According to PBE, MoWO6 [P4/mmm, No. 123] has a volume of the conventional unit cell (8 atoms) of 112.1 Å³ and a volume per atom of 14.01 Å³.
According to MACE-MPA-0 (machine-learned potential), BiInBa [P6_3/mmc, No. 194] has a volume of the conventional unit cell (6 atoms) of 231.7 Å³.